Computed values

Compound & Space group & Theory & States at the Fermi level [per eV per atom] \\
\hline
Mg2Ir2Ge & C2/c & r2SCAN & 0.15 \\
PtBa6Sb2N & P2_1/c & r²SCAN+rVV10 & 0.29 \\
AgSeS & R3m & r2SCAN & 0.46 \\
Bi2La6PTe3 & C2/m & r²SCAN+rVV10 & 0.41 \\
AuCuY & Cmcm & r2SCAN & 0.44 \\
VTeSe4 & P-1 & r²SCAN+rVV10 & 0.21 \\
In4As3S & I-42m & r²SCAN+rVV10 & 0.25 \\
CaPtGa3 & Cmcm & r2SCAN & 0.24 \\
In5Pt4La2 & Fmmm & r2SCAN & 0.34 \\
NiHf2Si3 & Fmmm & r2SCAN & 0.17 \\
MgHf2P3 & P-3m1 & r2SCAN & 0.20 \\
RhNbTa14 & Cmmm & r2SCAN & 1.01 \\
Ga8Mn4Ca & I4/mmm & r2SCAN & 0.42 \\
Sr2ZnPtO6 & P21/c & r2SCAN & 0.38 \\
Ir2Mg3Ca2 & C2/m & r2SCAN & 0.40 \\
Mg2Rh5InB2 & P4/mbm & r2SCAN & 0.27 \\
In3V2Sc4N3 & C2/c & r2SCAN & 0.35 \\
Sc2Ni5AlB2 & P4/mbm & r2SCAN & 0.70 \\
Y5Rh5Ga & Cmcm & r2SCAN & 0.50 \\
MnNbB2 & Pnma & r2SCAN & 0.35 \\
In2CoY6 & Fm-3m & r2SCAN & 0.77 \\
Sn4HgCs3 & Pmmn & r2SCAN & 0.39 \\
Sn13Ni4Yb7 & P4/m & r2SCAN & 0.71 \\
Ga2Zn5Ag4 & C2/m & r2SCAN & 0.24 \\
Mn4YSi2 & Cmmm & r2SCAN & 0.33 \\
In5PtMg8 & I-4m2 & r2SCAN & 0.33 \\
Ti13Rh8Al9 & R3m & r2SCAN & 0.21 \\
CuPtSb & Cmce & r2SCAN & 0.34 \\
GaPdLa4 & C2/c & r2SCAN & 0.88 \\
La3Au3Zn8 & C2/m & r2SCAN & 0.48 \\
Au2PtPd6 & C2/m & r2SCAN & 1.11 \\
Ni2CoV & P4/mmm & r2SCAN & 0.60 \\